Task: estimate the r2SCAN+rVV10 result for Zr3S4 (I4/mmm).
Answer: cell volume V (14 atoms) 270.8 Å³ and volume per atom 19.34 Å³

Task: estimate the PBEsol result for NbW2 (I4/mmm).
Answer: conventional cell volume 97.21 Å³ and number of atoms in the cell 6